Computed values

formula, symmetry, system, method, result
YMgSn, Pnma, 119Sn Mössbauer spectrum, DFT (r2SCAN), Sn Mössbauer shift δ (w.r.t. CaSnO₃ or SnO₂) 1.77 mm/s; QS(Sn) -0.95 mm/s; electric field gradient Vzz at Sn 11.5 ×10²¹ V/m²; asymmetry parameter of the electric field gradient at Sn 0.02
Ag1 Bi1 S3 Sn1, "P2₁/m, monoclinic", Sn-119 Mossbauer data, r2SCAN+rVV10, Sn Mössbauer shift δ (w.r.t. CaSnO₃ or SnO₂) 3.76 mm/s; QS(Sn) -0.51 mm/s; electric field gradient Vzz at Sn 6.09 ×10²¹ V/m²; asymmetry parameter of the electric field gradient at Sn 0.17
Ba4SrSn3O12, Im-3m, 119Sn Mössbauer spectrum, DFT (r2SCAN), Sn Mössbauer shift δ (w.r.t. CaSnO₃ or SnO₂) 0.25 mm/s; QS(Sn) 1.98 mm/s; electric field gradient Vzz at Sn -23.8 ×10²¹ V/m²; asymmetry parameter of the electric field gradient at Sn 0.00
Cl2 Mn1 O1 Sn1, "Cmcm, orthorhombic", Sn-119 Mossbauer data, r2SCAN+rVV10, Sn Mössbauer shift δ (w.r.t. CaSnO₃ or SnO₂) 3.38 mm/s; QS(Sn) -1.57 mm/s; electric field gradient Vzz at Sn 17.2 ×10²¹ V/m²; asymmetry parameter of the electric field gradient at Sn 0.80
Cl1 Ga1 O2 Sn1, "P2₁/m, monoclinic", Sn-119 Mossbauer data, r2SCAN+rVV10, Sn Mössbauer shift δ (w.r.t. CaSnO₃ or SnO₂) 3.25 mm/s; QS(Sn) 1.56 mm/s; electric field gradient Vzz at Sn -18.6 ×10²¹ V/m²; asymmetry parameter of the electric field gradient at Sn 0.30
Sn1 Te6 Ti1, "C2/m, monoclinic", Sn-119 Mossbauer data, r2SCAN+rVV10, Sn Mössbauer shift δ (w.r.t. CaSnO₃ or SnO₂) 2.62 mm/s; QS(Sn) 1.42 mm/s; electric field gradient Vzz at Sn -17.0 ×10²¹ V/m²; asymmetry parameter of the electric field gradient at Sn 0.19
Eu2 La1 N1 Sn1, "P4/mmm, tetragonal", Sn-119 Mossbauer data, r2SCAN+rVV10, Sn Mössbauer shift δ (w.r.t. CaSnO₃ or SnO₂) 1.73 mm/s; QS(Sn) 0.06 mm/s; electric field gradient Vzz at Sn -0.72 ×10²¹ V/m²; asymmetry parameter of the electric field gradient at Sn 0.00
Pd7SnTe2, I4/mmm, 119Sn Mössbauer spectrum, DFT (r2SCAN), Sn Mössbauer shift δ (w.r.t. CaSnO₃ or SnO₂) 1.53 mm/s; QS(Sn) 0.27 mm/s; electric field gradient Vzz at Sn -3.20 ×10²¹ V/m²; asymmetry parameter of the electric field gradient at Sn 0.00
Co2 Sn1 Zr2, "Cmmm, orthorhombic", Sn-119 Mossbauer data, DFT (r2SCAN), Sn Mössbauer shift δ (w.r.t. CaSnO₃ or SnO₂) 1.70 mm/s; QS(Sn) -1.47 mm/s; electric field gradient Vzz at Sn 15.7 ×10²¹ V/m²; asymmetry parameter of the electric field gradient at Sn 0.92
Co2 Fe1 O6 Sn1, "R3, rhombohedral", Sn-119 Mossbauer data, DFT (r2SCAN), Sn Mössbauer shift δ (w.r.t. CaSnO₃ or SnO₂) 0.34 mm/s; QS(Sn) -0.36 mm/s; electric field gradient Vzz at Sn 4.39 ×10²¹ V/m²; asymmetry parameter of the electric field gradient at Sn 0.00
Ce2 Rb3 S6 Sn1, "C2/m, monoclinic", Sn-119 Mossbauer data, r2SCAN+rVV10, Sn Mössbauer shift δ (w.r.t. CaSnO₃ or SnO₂) 3.96 mm/s; QS(Sn) 0.04 mm/s; electric field gradient Vzz at Sn -0.45 ×10²¹ V/m²; asymmetry parameter of the electric field gradient at Sn 0.32
Co1 Rh1 Sc1 Sn1, "F4̄3m, cubic", Sn-119 Mossbauer data, DFT (r2SCAN), Sn Mössbauer shift δ (w.r.t. CaSnO₃ or SnO₂) 1.28 mm/s; QS(Sn) 0.00 mm/s; electric field gradient Vzz at Sn 0.016 ×10²¹ V/m²; asymmetry parameter of the electric field gradient at Sn 0.00
stannite Cu₂MgSnS₄, -, Sn-119 Mossbauer data, DFT (r2SCAN), Sn Mössbauer shift δ (w.r.t. CaSnO₃ or SnO₂) 1.58 mm/s; QS(Sn) -0.02 mm/s; electric field gradient Vzz at Sn 0.25 ×10²¹ V/m²; asymmetry parameter of the electric field gradient at Sn 0.00
kiddcreekite (Cu₆SnWS₈), -, Sn-119 Mossbauer data, DFT (r2SCAN), Sn Mössbauer shift δ (w.r.t. CaSnO₃ or SnO₂) 1.61 mm/s; QS(Sn) 0.00 mm/s
Cr1 Pd6 Sn1, "P4/mmm, tetragonal", Sn-119 Mossbauer data, DFT (r2SCAN), Sn Mössbauer shift δ (w.r.t. CaSnO₃ or SnO₂) 1.64 mm/s; QS(Sn) 0.07 mm/s; electric field gradient Vzz at Sn -0.81 ×10²¹ V/m²; asymmetry parameter of the electric field gradient at Sn 0.00
Al1 La2 Sn2, "Immm, orthorhombic", Sn-119 Mossbauer data, DFT (r2SCAN), Sn Mössbauer shift δ (w.r.t. CaSnO₃ or SnO₂) 1.98 mm/s; QS(Sn) 1.87 mm/s; electric field gradient Vzz at Sn -19.9 ×10²¹ V/m²; asymmetry parameter of the electric field gradient at Sn 0.93
Ge2 Sn1 Te3, "Immm, orthorhombic", Sn-119 Mossbauer data, r2SCAN+rVV10, Sn Mössbauer shift δ (w.r.t. CaSnO₃ or SnO₂) 3.38 mm/s; QS(Sn) 0.26 mm/s; electric field gradient Vzz at Sn -3.08 ×10²¹ V/m²
Bi4 Sn1 Y5, "I4/m, tetragonal", Sn-119 Mossbauer data, r2SCAN+rVV10, Sn Mössbauer shift δ (w.r.t. CaSnO₃ or SnO₂) 1.93 mm/s; QS(Sn) -0.17 mm/s; electric field gradient Vzz at Sn 2.11 ×10²¹ V/m²; asymmetry parameter of the electric field gradient at Sn 0.00
CdSn2F6·6H2O, P-1, 119Sn Mössbauer spectrum, r2SCAN+rVV10, Sn Mössbauer shift δ (w.r.t. CaSnO₃ or SnO₂) 3.33 mm/s; QS(Sn) 2.14 mm/s; electric field gradient Vzz at Sn -25.8 ×10²¹ V/m²; asymmetry parameter of the electric field gradient at Sn 0.10
Al1 Au4 Sn1 Zn2, "R3̄m, rhombohedral", Sn-119 Mossbauer data, DFT (r2SCAN), Sn Mössbauer shift δ (w.r.t. CaSnO₃ or SnO₂) 2.74 mm/s; QS(Sn) -0.92 mm/s; electric field gradient Vzz at Sn 11.1 ×10²¹ V/m²; asymmetry parameter of the electric field gradient at Sn 0.00
Au1 Sb2 Sn2, "Pbam, orthorhombic", Sn-119 Mossbauer data, r2SCAN+rVV10, Sn Mössbauer shift δ (w.r.t. CaSnO₃ or SnO₂) 2.72 mm/s; QS(Sn) 0.65 mm/s; electric field gradient Vzz at Sn -7.74 ×10²¹ V/m²; asymmetry parameter of the electric field gradient at Sn 0.34
Co3 N1 Sn1, "Fd3̄m, cubic", Sn-119 Mossbauer data, DFT (r2SCAN), Sn Mössbauer shift δ (w.r.t. CaSnO₃ or SnO₂) 1.89 mm/s; QS(Sn) -3.16 mm/s; electric field gradient Vzz at Sn 38.1 ×10²¹ V/m²; asymmetry parameter of the electric field gradient at Sn 0.04
Ag2 Hf1 Sn1, "P4/mmm, tetragonal", Sn-119 Mossbauer data, DFT (r2SCAN), Sn Mössbauer shift δ (w.r.t. CaSnO₃ or SnO₂) 1.85 mm/s; QS(Sn) -2.30 mm/s; electric field gradient Vzz at Sn 27.7 ×10²¹ V/m²; asymmetry parameter of the electric field gradient at Sn 0.00
Dy2Au2Sn, P42/mnm, 119Sn Mössbauer spectrum, DFT (r2SCAN), Sn Mössbauer shift δ (w.r.t. CaSnO₃ or SnO₂) 1.96 mm/s; QS(Sn) -0.28 mm/s; electric field gradient Vzz at Sn 3.41 ×10²¹ V/m²; asymmetry parameter of the electric field gradient at Sn 0.00
Nb1 Sn1 V2, "Ama2, orthorhombic", Sn-119 Mossbauer data, DFT (r2SCAN), Sn Mössbauer shift δ (w.r.t. CaSnO₃ or SnO₂) 1.43 mm/s; QS(Sn) -0.26 mm/s; electric field gradient Vzz at Sn 2.92 ×10²¹ V/m²; asymmetry parameter of the electric field gradient at Sn 0.61
BaAlSn, P63/mmc, 119Sn Mössbauer spectrum, DFT (r2SCAN), Sn Mössbauer shift δ (w.r.t. CaSnO₃ or SnO₂) 1.81 mm/s; QS(Sn) 0.31 mm/s; electric field gradient Vzz at Sn -3.70 ×10²¹ V/m²; asymmetry parameter of the electric field gradient at Sn 0.00
Ca4SnBi2, C2/m, 119Sn Mössbauer spectrum, r2SCAN+rVV10, Sn Mössbauer shift δ (w.r.t. CaSnO₃ or SnO₂) 2.13 mm/s; QS(Sn) -3.15 mm/s; electric field gradient Vzz at Sn 37.7 ×10²¹ V/m²; asymmetry parameter of the electric field gradient at Sn 0.25
alpha-SnS, Pnma, 119Sn Mössbauer spectrum, r2SCAN+rVV10, Sn Mössbauer shift δ (w.r.t. CaSnO₃ or SnO₂) 3.29 mm/s; QS(Sn) 1.11 mm/s; electric field gradient Vzz at Sn -13.1 ×10²¹ V/m²; asymmetry parameter of the electric field gradient at Sn 0.36